Simulation summary

| Compound | Symmetry | Theory | Frequency of the lowest Γ-point optical mode (negative values denote imaginary frequencies) [cm⁻¹] |
|---|---|---|---|
| ZrTiC | P3m1, trigonal | hybrid DFT (HSE06) | 219.1 |